Computed values

Q: What does r2SCAN give for Ti4GaC2Sb (P-6m2)?
A: The dip position in the reflection spectrum is 440 nm and the dip reflectance is 39 %.

Q: What does r2SCAN give for Ag3 Ba3 In8 (No. 71)?
A: The dip position in the reflection spectrum is 550 nm and the dip reflectance is 57 %.

Task: estimate the r2SCAN result for Pd1 Pt3 Y4 (No. 25).
Answer: dip position in the reflection spectrum 600 nm and dip reflectance 42 %

Task: estimate the r2SCAN result for Ga4 Nb2 Sc1 (No. 139).
Answer: dip position in the reflection spectrum 610 nm and dip reflectance 43 %

Task: estimate the r²SCAN+rVV10 result for As1 Bi1 Hg1 (No. 160).
Answer: dip position in the reflection spectrum 410 nm and dip reflectance 55 %

Task: estimate the r2SCAN result for Hf1 Ni2 P2 Y1 (No. 194).
Answer: dip position in the reflection spectrum 520 nm and dip reflectance 31 %

Task: estimate the r2SCAN result for ψ-Au3In2.
Answer: dip position in the reflection spectrum 520 nm and dip reflectance 69 %

Q: What does r2SCAN give for Ca1 Ge1 (No. 63)?
A: The dip position in the reflection spectrum is 390 nm and the dip reflectance is 42 %.

Q: What does r²SCAN+rVV10 give for As1 Ba2 Ga1 P1 (No. 59)?
A: The dip position in the reflection spectrum is 590 nm and the dip reflectance is 29 %.

Q: What does r2SCAN give for Al8 Cu1 Rh2 (No. 12)?
A: The dip position in the reflection spectrum is 740 nm and the dip reflectance is 54 %.

Q: What does r2SCAN give for Pa4OsRh3 (Pmm2)?
A: The dip position in the reflection spectrum is 460 nm and the dip reflectance is 51 %.

Q: What does r2SCAN give for Ca1 P2 Pd2 Sr1 (No. 164)?
A: The dip position in the reflection spectrum is 460 nm and the dip reflectance is 39 %.

Task: estimate the r2SCAN result for WFe2Pt (I-4m2).
Answer: dip position in the reflection spectrum 720 nm and dip reflectance 54 %

Task: estimate the r2SCAN result for LaScPt2Ga (I-4m2).
Answer: dip position in the reflection spectrum 460 nm and dip reflectance 33 %

Q: What does r²SCAN+rVV10 give for Sr3Pd2Bi3 (Cmcm)?
A: The dip position in the reflection spectrum is 520 nm and the dip reflectance is 35 %.

Task: estimate the r2SCAN result for Ti3TaIr2 (P4/mmm).
Answer: dip position in the reflection spectrum 400 nm and dip reflectance 48 %

Q: What does r2SCAN give for SrCaGa2Al2 (P-3m1)?
A: The dip position in the reflection spectrum is 490 nm and the dip reflectance is 35 %.

Q: What does r2SCAN give for Pt2 Zr1 (No. 139)?
A: The dip position in the reflection spectrum is 610 nm and the dip reflectance is 42 %.

Task: estimate the r2SCAN result for Ru3 Ta1 (No. 166).
Answer: dip position in the reflection spectrum 480 nm and dip reflectance 60 %

Task: estimate the r2SCAN result for Pd1 Zr3 (No. 223).
Answer: dip position in the reflection spectrum 630 nm and dip reflectance 66 %

Q: What does r²SCAN+rVV10 give for La5 Pt1 Sb2 (No. 55)?
A: The dip position in the reflection spectrum is 430 nm and the dip reflectance is 36 %.

Q: What does r2SCAN give for Fe4 Sn1 Ta1 (No. 216)?
A: The dip position in the reflection spectrum is 410 nm and the dip reflectance is 51 %.

Task: estimate the r2SCAN result for LaNiCu2Al4 (R-3m).
Answer: dip position in the reflection spectrum 400 nm and dip reflectance 47 %

Task: estimate the r2SCAN result for Ca2 Pd1 Sr1 Y1 (No. 123).
Answer: dip position in the reflection spectrum 690 nm and dip reflectance 61 %